{"formula": "Ga7N2P2As3", "sg": "Cm", "xc": "GGA-PBEsol", "remark": "doubtful: the gap is so narrow that the bands may be inverted", "hole mass (harmonic mean over directions) [m_e]": 0.090}
{"formula": "FeSbTe", "sg": "P21/c, #14", "case": "(100) surface plane, Te termination above Fe", "xc": "r²SCAN", "tensile surface stress averaged over directions [N/m]": 0.0}
{"formula": "Cu2SbTe", "sg": "P-6m2", "xc": "r²SCAN", "unscreened plasma energy of free electrons [eV]": 7.28, "least unscreened plasma energy over polarisations [eV]": 6.91, "lowest plasmon [eV]": 16.63, "plasmonic quality −ε1/ε2 at 633 nm": 1.2, "sunlight absorbed by an opaque piece [%]": 25, "daylight through a 10 nm film [%]": 31}
{"formula": "AlSr2GeP", "sg": "P21/m, #11", "case": "vacancy on the Ge sublattice (V(Ge)), Δμ at the growth limit of lowest defect ΔHf", "xc": "r²SCAN+rVV10 with HSE06 band edges", "remark": "further charges may be stable", "formation energy with Fermi level in mid gap [eV]": 2.15}
{"formula": "half-Heusler CoHfSb", "case": "temperature: 300", "xc": "Boltzmann equation in r²SCAN", "mean lattice thermal conductivity in r2SCAN at 300 K [W/(m K)]": 22.3, "lattice thermal conductivity in its worst direction at 300 K by the Boltzmann equation in r2SCAN [W/(m K)]": 22.25, "ratio of the best direction's lattice thermal conductivity to the worst's at 300 K by the Boltzmann equation in r2SCAN": 1.00, "mean width of the phonons, as a share of their frequency, at 300 K by the Boltzmann equation in r2SCAN [%]": 0.49, "share of the lattice thermal conductivity that is tunnelling between modes at 300 K by the Boltzmann equation in r2SCAN [%]": 0.30, "experiment": "thermal conductivity 12 W/(m K) (half-Heusler, 298 K)"}
{"formula": "Cu2PdY3Mg3", "sg": "P-62m, #189", "xc": "SevenNet-0 (machine-learned potential)", "volume [Å³/atom]": 21.5}
{"formula": "RuBiTe", "sg": "P21/c, #14", "case": "hole carriers", "xc": "r²SCAN+SOC", "remark": "The undoped crystal's own electrons and holes change the coefficient by 10 μV/K or more up to 10¹⁹ per cm³ at 600 K and up to 10²⁰ at 900 K, and the second set's often at heavier doping and lower temperature too. Those values, of which some even have their sign reversed, hang on the gap, and on giving electrons and holes the same relaxation time. r2SCAN usually makes a gap too narrow. HSE06 gives these bands a gap of 0.76 eV", "Seebeck coefficient at 900 K (doping 1e+18 per cm³) [μV/K]": -54, "Seebeck coefficient at 900 K (doping 1e+19 per cm³) [μV/K]": 31, "Seebeck coefficient at 900 K (doping 1e+20 per cm³) [μV/K]": 274, "Seebeck coefficient at 900 K (doping 1e+21 per cm³) [μV/K]": 146}
{"formula": "AuRb2Cl", "sg": "R-3m, #166", "xc": "r²SCAN", "lowest optical phonon at the zone centre (negative if imaginary) [cm⁻¹]": 54.25}
{"formula": "ordered Ga0.5Al0.5F3", "sg": "R-3, #148", "case": "substitutional Mg on the Ga site (Mg(Ga))", "xc": "r²SCAN with HSE06 band edges", "remark": "further charges may be stable", "unpaired electrons (charge 0)": 1, "unpaired electrons (charge -1)": 0.00}
{"formula": "Rb2B12H12", "sg": "Fm-3, #202", "xc": "r²SCAN", "energy above hull [meV/atom]": 0.0, "cohesive energy [eV/atom]": 4.41, "density [g/cm³]": 1.63}
{"formula": "IrCaP", "sg": "Pmc21, #26", "xc": "r²SCAN", "density [g/cm³]": 7.518, "mean distance to the nearest neighbour [Å]": 2.511, "lattice constant a [Å]": 4.406, "lattice constant b [Å]": 8.087, "lattice constant c [Å]": 6.528, "mean distance from the Ir site to its 3 nearest neighbours [Å]": 2.304}
{"formula": "In3Zn3Hf2", "sg": "Pmmm, #47", "xc": "r²SCAN", "calculated band gap with spin-orbit coupling [eV]": 0.00}